DFT results

cubic Pb2HfSnO6 in Fm-3m by DFT-PBE => unit-cell volume (40 atoms) 565.7 Å³
CoNiSi4 in R-3m by DFT-PBE => unit cell volume (hexagonal axes) 234.0 Å³, number of formula units Z 3
cubic TiFeAl2 in F-43m by MACE-MPA-0+D3(BJ) (machine-learned potential) => cell volume (16 atoms) 212.7 Å³
trigonal Zr3TiBi2Sb2 in P3m1 by DFT-PBEsol => volume of the unit cell 193.0 Å³, number of formula units Z 1, volume per atom 24.13 Å³
rhombohedral Li2SrPbBr6 in R3 by r2SCAN+rVV10 => unit cell volume (hexagonal axes, Z = 3) 865.2 Å³
cubic copper oxyselenite by r2SCAN+U => volume of the unit cell 714.0 Å³, number of formula units Z 8, volume per atom 12.75 Å³
Ga4AlBAs6 in P3m1 by DFT-r2SCAN => volume of the conventional unit cell 255.8 Å³, number of atoms in the cell 12
monoclinic niobium diarsenide (NbAs2) in C2/m by DFT-r2SCAN => unit cell volume 218.6 Å³, number of atoms in the cell 12
C6Te2F12 in P21/c by r2SCAN+rVV10 => unit cell volume 547.2 Å³, number of formula units Z 2, volume per atom 13.68 Å³
tetragonal Sn2GeO2 in I-4m2 by PBE+D3(BJ) => volume of the conventional unit cell 196.6 Å³, number of formula units Z 2
chalcopyrite zinc silicon phosphide by DFT-r2SCAN => volume of the unit cell 302.6 Å³, number of atoms in the cell 16, volume per atom 18.91 Å³
tetragonal CaIrGeSi2 in I4mm by DFT-r2SCAN => cell volume 179.7 Å³, number of formula units Z 2, volume per atom 17.97 Å³
tetragonal Ta2RhAu in P4/mmm by DFT-r2SCAN => cell volume V (Z = 1) 65.72 Å³
SrTa2O6 in Pnma by revPBE+D3 => unit cell volume (Z = 4) 477.7 Å³
tetragonal Li5InP in P4/mmm by PET-OMat-S (machine-learned potential) => volume of the conventional unit cell 124.6 Å³, number of atoms in the cell 7
orthorhombic TiIrGe in Pnma by HSE12 => volume of the conventional unit cell (12 atoms) 180.1 Å³